{"compound": "Ag1 As2 Ba2 Ni1", "space_group": "P6̄m2, No. 187", "method": "PET-OMat-S (machine-learned potential)", "volume of the conventional unit cell [Å³]": 160.1, "number of formula units Z": 1}